DFT results

Pt-Cu-Zn compound Pt4CuZn5 in P4/mmm / r2SCAN / elastic constant C11 283 GPa / elastic constant C12 112 GPa / elastic constant C13 162 GPa / elastic constant C33 192 GPa / elastic constant C44 88.3 GPa / elastic constant C66 66.4 GPa
Hf-Zr-In compound Hf2ZrIn4 in P4/mbm / WC / mean density of states in a window of roughly ±0.4 eV centred on E_F 0.697 states/eV per atom
KNa2BN2 in I4/mmm / r2SCAN / computed band-gap energy 2.46 eV
ytterbium zinc osmium oxide Yb2ZnOsO6 in C2/m / r2SCAN / elastic constant C44 37.9 GPa / elastic constant C55 56.7 GPa / elastic constant C66 31.5 GPa / elastic constant C15 -26.6 GPa / elastic constant C25 -17.5 GPa / elastic constant C35 -32.9 GPa
antifluorite K2O in Fm-3m / PBEsol / computed min. direct gap 2.43 eV
Ba-Pt-Ag-Ga compound Ba2Pt3AgGa4 in P-4m2 / r2SCAN / reflectance (λ = 450 nm) 51 % / reflectance (λ = 550 nm) 61 % / reflectance (λ = 633 nm) 62 % / reflectance (λ = 650 nm) 62 %
Rb4KHg3F12 in Im-3m / r2SCAN / mercury site moment 0.12 μ_B
Eu2AuGe3 in Fmmm, (010) surface, ending in AuGe3 over 2 Eu / r2SCAN / work function 4.86 eV
ordered Ba0.75Sr0.25O in Cmmm / SOGGA / volume per atom 19.6 Å^3/atom
barium indium thorium telluride BaIn2ThTe4 in P2/m / r²SCAN+rVV10 shifted to the HSE06 gap / 589 nm refractive index along an indicatrix axis inclined at 48° to a 3.69 / n (λ = 589 nm, E at 29° to c) 3.86 / refractive index n along [010] at λ = 589 nm 3.84
Ti-Ta-Cr compound TiTa3Cr8 in R3m / r2SCAN / shear modulus 89.6 GPa / tensile modulus 240 GPa / Poisson's ratio 0.34 / mass density 10.3 g/cm3 / bulk modulus (K) 248 GPa / universal elastic anisotropy (A_U) 0.09
Cd(H2PO4)2·2H2O in P21/c / r²SCAN+rVV10 / pressure derivative of the band gap 84.2 meV/GPa / computed change in band gap per unit volumetric strain -3.07 eV / computed hydrostatic deformation potential of the lowest direct gap (dE/d ln V) -3.07 eV / bulk modulus (K) 36.4 GPa